Formula, Space group, Case, Theory, 300 K effective mass for conductivity in the a direction [m0], Conductivity effective mass m*_σ along c (T = 300 K) [m0]
6H-SiC, P63mc, holes, PBEsol on HSE06 bands + spin-orbit coupling, 1.2, 1.5